Simulation summary

DyAl$_{3}$C$_{3}$ (10-17) (space group R3m, no. 160) was studied in r²SCAN+rVV10, where its surface energy per unit area equals 2.00 J/m2.
Within r2SCAN, ScNi$_{3}$H (20-21) (space group P6$_{3}$/mmc, no. 194) (no spin) is found to have a surface energy per unit area of 1.98 J/m2.
TiTaRe$_{2}$ (111) (space group Fm-3m, no. 225) was studied in r2SCAN, where its surface energy per unit area equals 3.59 J/m2.
Within r2SCAN, AgMg$_{2}$InSe$_{4}$ (110) (space group Pmn2$_{1}$, no. 31) is found to have a surface energy per unit area of 0.37 J/m2.